DFT results

When hafnium tantalum titanium nitride (HfTa₂Ti₃N₆) [P-6m2] is calculated with DFT-r2SCAN, the ΔE_f is -1.63 eV/atom.